Calculations on triclinic Sr₄Co₃RhO₁₂ (P1) with r2SCAN+U yield a cell volume V of 238.6 Å³ and a number of formula units Z of 1.

With HSE06, we obtain for rhombohedral AgPbP (R3m) a cell volume V (hexagonal axes) of 267.8 Å³ and a number of formula units Z of 3.

With r2SCAN+rVV10, we obtain for monoclinic Tl₃U₂TiSe₆ (C2/m) a cell volume V of 665.5 Å³ and a number of formula units Z of 2.

Calculations on otavite (CdCO₃) with LDA yield a cell volume V (hexagonal axes) of 334.1 Å³ and a number of atoms in the cell of 30.

Calculations on Mo5NiP2 (I4/mcm) with r2SCAN+rVV10 yield a cell volume V of 437.1 Å³ and a number of formula units Z of 4.

Calculations on La2Pt9Ga (Cmmm) with r²SCAN yield a cell volume V (24 atoms) of 445.7 Å³.

With PBEsol, we obtain for tetragonal ScAuPb₅ (P4/mmm) a cell volume V (Z = 1) of 191.5 Å³ and a volume per atom of 27.36 Å³.

With r²SCAN, we obtain for trigonal Hf₂Ni₃CuGa₂ (P3m1) a cell volume V of 114.6 Å³ and a number of formula units Z of 1.

With r²SCAN, we obtain for trigonal Ag₂InScO₄ (P3̄m1) a cell volume V (Z = 1) of 114.7 Å³.

With HSE12s, we obtain for orthorhombic MgCdInBi (Pmmm) a cell volume V (Z = 1) of 102.9 Å³ and a volume per atom of 25.72 Å³.

Calculations on orthorhombic In₃Ga₃SbAs₅ (Pmm2) with PET-OMAD-S (machine-learned potential) yield a cell volume V of 316.5 Å³ and a number of atoms in the cell of 12.

Calculations on orthorhombic SrZn₂O₃ (Cmc2₁) with r²SCAN yield a cell volume V of 339.6 Å³, a number of formula units Z of 4 and a volume per atom of 14.15 Å³.

Calculations on rhombohedral PaOF₃ (R32) with r2SCAN+rVV10 yield a cell volume V (hexagonal axes) of 1009 Å³, a number of atoms in the cell of 45 and a volume per atom of 22.43 Å³.

With r2SCAN+rVV10, we obtain for Li2CaB4C4 (P2/c) a cell volume V of 203.1 Å³ and a number of atoms in the cell of 22.

Calculations on trigonal Ti₃S₅Te (P31m) with rev-vdW-DF2 yield a cell volume V (9 atoms) of 183.3 Å³.

Calculations on triclinic AgAlClBr₃ (P1) with HSE06 yield a cell volume V (Z = 1) of 210.7 Å³.